{"formula": "Nd5NSe4", "sg": "R-3m", "case": "(10-110) surface", "xc": "r²SCAN", "remark": "on (1 0 −1 10), with the saddle 0.53 eV below the gas", "energy barrier for dissociating gaseous NH₃ on the surface (r²SCAN) [eV]": 0.00}